First-principles data

PET-OMat-S (machine-learned potential) run on Be3MnAu3Cd (R3, rhombohedral) finished: unit cell volume (hexagonal axes, Z = 3) = 347.6 Å³, volume per atom = 14.48 Å³
MACE-MPA-0 (machine-learned potential) run on NiCoO2 (R-3m, rhombohedral) finished: unit cell volume (hexagonal axes) = 125.7 Å³, number of atoms in the cell = 12
DFT-PBEsol run on MgV2O4 (I4_1/amd, tetragonal) finished: unit cell volume = 288.8 Å³, number of atoms in the cell = 28
DFT (LDA) run on CdMg4SeTe4 (R-3m, rhombohedral) finished: conventional cell volume (hexagonal axes) = 748.1 Å³, number of atoms in the cell = 30, volume per atom = 24.94 Å³
DFT (r2SCAN) run on TiTa2VCr5 (Imm2, orthorhombic) finished: unit cell volume = 493.6 Å³, number of formula units Z = 4
PET-MAD-S 1.6 (machine-learned potential) run on AlSnO3 (P-31m, trigonal) finished: unit cell volume = 139.2 Å³, number of atoms in the cell = 10
BLYP run on PtPdNi2 (C2/m, monoclinic) finished: cell volume = 113.4 Å³, number of atoms in the cell = 8
SevenNet-0 (machine-learned potential) run on Cd6S2SeTe3 (Cm, monoclinic) finished: volume of the conventional unit cell = 758.7 Å³, number of formula units Z = 2
r²SCAN+rVV10 run on Cs2PdBr6 (P-3m1, trigonal) finished: unit cell volume = 297.2 Å³, number of formula units Z = 1
DFT (r2SCAN) run on La2Rh4FeAs3 (P-4m2) finished: unit cell volume (10 atoms) = 182.5 Å³
DFT (LDA) run on Sr2SeTe (P4/nmm, tetragonal) finished: unit-cell volume (8 atoms) = 294.9 Å³
DFT-PBEsol run on AgBiCrMoO8 (I-4, tetragonal) finished: unit-cell volume = 305.1 Å³, number of formula units Z = 2